crystal; symmetry; case; functional; remark; result
NaLi3Rh2O6; C2/m; -; r2SCAN; -; calculated energy gap Eg in the insulating spin channel 2.35 eV
La3ScO6; R-3; Zn_i; the study of a defect (r2SCAN, against HSE06's band edges); -; "mid-gap defect formation energy in the most favourable chemical-potential limit 1.48 eV; interstitial formation energy at mid-gap (elemental reference) 1.48 eV"
(10-11) Nb2Ru3Ge2 surface; R3m; outermost layer Nb, subsurface Ru, Ge, Ru, Nb and Ru, from the bulk band edges; HSE06; -; VBM depth below vacuum 3.57 eV
TiVO4; Cm; at 600 K; r2SCAN+U; -; "lattice thermal conductivity (kL) 6.1 W/mK; isotopically pure lattice thermal conductivity 6.1 W/mK; polycrystalline lattice thermal conductivity (100 nm grain size) 5.0 W/mK; lattice contribution to the thermal diffusivity 1.8 mm²/s; heat capacity at constant volume (Cv) 3.35 MJ/(m³ K); anharmonic phonon linewidth as a percentage of phonon frequency (weighted by heat capacity) 5.2"
Sc6FeBi2; P-62m; -; r2SCAN; -; "σ_abs/V for a small spherical nanoparticle in water at λ = 400–700 nm 15 μm²/μm³; σ_abs/V for a small spherical nanoparticle in water at λ = 700–1350 nm 6.1 μm²/μm³"
PbInNpCl6; P-31c; -; r2SCAN+rVV10 shifted to the HSE06 gap; -; "long-wavelength limit of the optical refractive index n∞ 1.86; ε∞ 3.45; refractive index at 589 nm 1.90; long-wavelength refractive-index anisotropy 0.068; birefringence Δn at 589 nm 0.076; Vd 26"
BaMgPd2Zn2; P-3m1; -; r2SCAN; -; "Pd–Zn nearest-neighbor distance 2.56 Å; Mg–Pd nearest-neighbor distance 2.88 Å; Ba–Zn nearest-neighbor distance 3.56 Å"
SnGe5N8; F-43m; +1.6% biaxial strain in the (001) plane; r2SCAN; -; "strain energy 5.607 meV per atom; average in-plane stress (tensile positive) 5.239 GPa"
Sn2V2CGe3; Pmm2; -; HSE06; doubtful: the cell isn't fully relaxed; formation enthalpy 0.51 eV atom⁻¹
Cs4Mn2PdF12; I41/amd; -; r2SCAN + SOC; -; MAE/V -0.16 MJ/m³
ordered HfAs0.5P0.5; R3m; -; MACE-MPA-0 (machine-learned potential); -; formation enthalpy -1.15 eV atom⁻¹
Ra2La2Fe4O11; Cmmm; -; r2SCAN+U shifted to the HSE06 gap; -; "long-wavelength limit of the optical refractive index n∞ 2.21; ε∞ 4.87; refractive index at 589 nm 2.29; long-wavelength refractive-index anisotropy 0.018; birefringence Δn at 589 nm 0.022; Vd 18"
Ag3Sn4; C2/m; 119Sn Mössbauer spectrum; r2SCAN; -; ⟨δ⟩ relative to CaSnO3 or SnO2 2.51 mm/s
Ga4TiO8; C2/m; -; GW (G0W0 from r2SCAN); -; "calculated direct band gap 4.84 eV; Z_VBM 0.75; quasiparticle weight at the conduction band minimum 0.75; calculated band gap with SOC 4.82 eV; calculated minimum direct band gap with spin-orbit coupling 4.84 eV"
TaNbO5; P2_1/c; -; r2SCAN; -; calculated minimum direct band gap with spin-orbit coupling 3.10 eV
RbAgNpTe3; Cmcm; -; r2SCAN+rVV10; -; largest local spin moment inside an integration sphere 3.35 μB